orthorhombic W3B4 [Immm]; MACE-MPA-0 (machine-learned potential); volume of the unit cell 135.7 Å³; number of formula units Z 2